Computed values

Crystal; Space group; Case; Theory; Result
TaMn4Al; F-43m, No. 216; -; DFT (r2SCAN); "Fermi-level DOS projected onto Ta 5d orbitals (per eV per Ta atom) 0.53; Fermi-level DOS projected onto Mn 3d orbitals (per eV per Mn atom) 0.79; Fermi-level DOS projected onto Al 3p orbitals (per eV per Al atom) 0.29"
SbSe2; C2/m; electrons; HSE06 + spin-orbit coupling; "S (300 K, doping 1e+18 cm⁻³) -405 uV/K; S (300 K, doping 1e+19 cm⁻³) -214 uV/K; S (300 K, doping 1e+20 cm⁻³) -77 uV/K; S (300 K, doping 1e+21 cm⁻³) -34 uV/K"